Within DFT-r2SCAN, Be₂H₆Zn (space group Ibam) is found to have a CBM effective mass of 0.58 m_e.

Within DFT-r2SCAN, Ba2ZnRhO6 (space group Fm-3m) (at 600 K) is found to have a force from third-order IFCs as % of that from second-order IFCs at classical thermal displacements of 28, a % of heat-carrying phonon scattering from 4ph processes of 20 and an off-diagonal contribution to lattice thermal conductivity in percent of 23.

Na₄Pt₃ (space group P6/mmm) was studied in DFT-r2SCAN, where its wavelength at the reflectance minimum equals 440 nm and its reflectivity at the dip wavelength equals 43 %.

8H-Ba₂CrO₆Ta was studied in r²SCAN+U, where its B/G equals 1.62, its longitudinal wave velocity equals 6.12 km s⁻¹, its shear sound velocity equals 3.56 km s⁻¹, its mean sound speed equals 3.95 km s⁻¹, its Debye temperature θ_D equals 494 K and its amorphous limit of the lattice thermal conductivity equals 1.3 W/m·K.

Within r²SCAN shifted to the HSE06 gap, GeLiO₅Ta (space group C2/c) is found to have an index of refraction for 589 nm light polarized perpendicular to the bc-plane of 1.85, a refractive index at 589 nm for light polarized along b of 1.90 and an index of refraction for c-polarized light (589 nm) of 1.95.

C₁₈H₁₂CuS₁₂ (space group P-1) was studied in r²SCAN+rVV10, where its bulk resistivity times mean free path along the axis where the product is largest equals 478 ×10⁻¹⁶ Ω m².

Al₃AsPSb (space group C222₁) was studied in r²SCAN+D3(BJ) (remark: doubtful), where its CBM effective mass equals 0.31 m_e.

Hg2CdZnS4 (space group I-42m) was studied in r²SCAN shifted to the HSE06 gap, where its calculated E_onset − E_g equals 0.03 eV, its energy at which direct absorption first reaches 10 per micrometre equals 2.67 eV, its optical absorption coefficient for vertical transitions at a wavelength of 589 nm equals 6.8 per μm and its theoretical maximum power conversion efficiency of a 0.5 μm thick solar cell from direct absorption equals 31.9 %.

Within r²SCAN+rVV10 with HSE06 band edges, I41/amd CaCrO4(100) on R-3 CrGeTe3(0001) is found to have a VBM of CaCrO₄ relative to CrGeTe₃ of -3.35 eV.

Fluorine vacancy diffusion in F₁₂MgSb₂ (space group P-1) (ion charge: -1, path: the easiest) was studied in HSE06 on a learned potential's paths, where its E_mig equals 0.56 eV.

Within r²SCAN with HSE06 band edges, the point defect Ni(Zr) in ferroelectric orthorhombic O₂Zr (in the growth that favours it most) (remark: further charges may be stable) is found to have an E_form at the VBM (q = +2) of 0.74 eV, an E_form at the VBM (q = +1) of 1.81 eV, an E_form at the VBM (q = 0) of 2.88 eV, an E_form at the VBM (q = -1) of 4.32 eV, an E_form at the VBM (q = -2) of 6.17 eV and an E_form at the VBM (q = -3) of 11.04 eV.

O₇SbTb₃ (space group Cmcm) was studied in DFT-r2SCAN, where its B/G equals 1.80, its longitudinal wave velocity equals 6.13 km s⁻¹, its shear sound velocity equals 3.46 km s⁻¹, its mean sound speed equals 3.85 km s⁻¹, its Debye temperature θ_D equals 483 K and its amorphous limit of the lattice thermal conductivity equals 1.3 W/m·K.

Within GAM, AgCs₄O₂RbTe (space group P4/mmm) (remark: doubtful) is found to have a hole effective mass (harmonic mean over directions) of 1.796 m_e.

Within OFR2, Au₂CoRu (space group I-4m2) (on the lattice of RuRhAu2) is found to have a magnetization M of 0.95 μB/atom.

Within DFT-r2SCAN, CuIr₅ (space group P4/mmm) is found to have an out-of-plane (c-axis) ρλ product of 6.834 10⁻¹⁶ Ω m².

Pt₃VZn₂ (space group P4/mmm) (+1.6% biaxial strain in the (001) plane) was studied in LAK, where its DOS within ~0.2 eV of E_F equals 0.522 states/eV per atom.

F₆MgMo (space group P6₃/mmc) was studied in DFT-r2SCAN, where its heat of formation equals -2.50 eV/atom.

Al₃CuPd (space group Cmc2₁) was studied in DFT-r2SCAN, where its Pd 4d orbital occupancy per atom equals 9.3, its centre of gravity of the occupied Pd 4d states with respect to the Fermi energy equals -4.68 eV, its Cu 3d orbital occupancy per atom equals 9.7, its centre of gravity of the occupied Cu 3d states with respect to the Fermi energy equals -4.21 eV, its Al 3p orbital occupancy per atom equals 2.3 and its centre of gravity of the occupied Al 3p states with respect to the Fermi energy equals -4.65 eV.

Within r²SCAN shifted to the HSE06 gap, O₃ScY (space group P6₃cm) is found to have an ordinary-ray index of refraction at a wavelength of 589 nm of 1.94 and an index of refraction for c-polarized light (589 nm) of 1.98.

Within r²SCAN+rVV10, La2Br5 (space group P21/m) (at 600 K) is found to have a phononic part of the thermal conductivity for heat flow along the crystallographic a axis of 0.55 W/m·K, a κ_L,b of 1.0 W/m·K and a κ_L,c of 0.71 W/m·K.

Within r²SCAN+rVV10, Br₆SrTe (space group C2/m) is found to have an energy above hull (E_hull) of 80 meV atom⁻¹, an atomization energy per atom of 2.75 eV/atom, a mass density of 4.15 g/cc and a heat of formation with spin-orbit effects included of -1.073 eV/atom.

Within r²SCAN+rVV10, a film of TaS₂ (0001) (P6₃/mmc) on Ti₂InN (0001) (P6₃/mmc) is found to have a work of separation per unit area of 3.08 J m-2, a minimum atom–atom distance between film and substrate of 2.33 Å and a contact potential difference (CPD) of 1.34 eV.

The point defect Tm(U) in O₁₂Tm₆U (space group R-3) was studied in r²SCAN with HSE06 band edges (remark: further charges may be stable; 4f levels left out), where its trap level E_t − E_v (2-/3-) equals 1.54 eV and its trap depth E_c − E_t (2-/3-) equals 2.18 eV.

SbSe₂Tl (space group P2₁/m) was studied in r²SCAN+rVV10, where its second-order elastic constant C46 equals -2.0 GPa.